Calculated properties

Q: What does r2SCAN give for Sr4Nd4Ga3AlO16 [No. 5] (remark: 4f moments left out)?
A: The magnetic moment per formula unit is 0.00 μB.

Q: What does MS2 give for FePtPdNi [No. 47]?
A: The magnetic moment per formula unit is 4.99 μB.

Q: What does HSE06 give for MgGa2SiN4 [I-42m]?
A: The magnetic moment per formula unit is 0.00 μB.

Q: What does r2SCAN give for Ga4GeS4 [No. 205]?
A: The magnetic moment per formula unit is 0.00 μB.

Q: What does rev-vdW-DF2 give for Cs3Li2MgPSeS [No. 11]?
A: The magnetic moment per formula unit is 0.00 μB.

Task: estimate the r2SCAN result for CaY6ThC10 [No. 10].
Answer: magnetic moment per formula unit 0.00 μB

Q: What does LDA give for CuAuAl [No. 107]?
A: The magnetic moment per formula unit is 0.00 μB.

Task: estimate the PBE result for CrSi [P63/mmc] (remark: another spin order may be lower).
Answer: magnetic moment per formula unit 1.91 μB